DFT results

DFT-r2SCAN run on Sr2Ti2O5 (P4/mmm) finished: intermediate-to-maximum principal plasma frequency ratio = 0.44, mean imaginary relative permittivity ε″ due to interband transitions in the 800–2500 nm range = 0.8, volume-normalized absorption cross-section of a small spherical particle in water, averaged over λ = 700–1350 nm = 16.0 μm² per μm³, volume-normalized absorption cross-section of a small spherical particle in water, averaged over λ = 400–700 nm = 9.8 μm² per μm³
DFT-r2SCAN run on LiCu3S8 (C2/m) finished: intermediate-to-maximum principal plasma frequency ratio = 0.90, mean imaginary relative permittivity ε″ due to interband transitions in the 800–2500 nm range = 13.4, volume-normalized absorption cross-section of a small spherical particle in water, averaged over λ = 700–1350 nm = 19.1 μm² per μm³, volume-normalized absorption cross-section of a small spherical particle in water, averaged over λ = 400–700 nm = 24.0 μm² per μm³
DFT-r2SCAN run on Sr2Ca2Hg (I4/mmm, tetragonal) finished: intermediate-to-maximum principal plasma frequency ratio = 0.87
r²SCAN+rVV10 run on PdTeBr (P42/mmc, tetragonal) finished: intermediate-to-maximum principal plasma frequency ratio = 0.19
DFT-r2SCAN run on GeNbS4 (Amm2, orthorhombic) (remark: only rough, in a semimetal) finished: intermediate-to-maximum principal plasma frequency ratio = 0.46
DFT-r2SCAN run on Li9Cu5Si5 (I-4) finished: intermediate-to-maximum principal plasma frequency ratio = 1
r²SCAN+rVV10 run on full-Heusler Li2CaSn (remark: only rough, in a semimetal) finished: intermediate-to-maximum principal plasma frequency ratio = 1
DFT-r2SCAN run on Li5Mg3Pd5Ge5 (R3m, rhombohedral) finished: intermediate-to-maximum principal plasma frequency ratio = 1
DFT-r2SCAN run on Cs4CdC16 (P-3m1, trigonal) finished: intermediate-to-maximum principal plasma frequency ratio = 1, CIELAB a* − b* = 37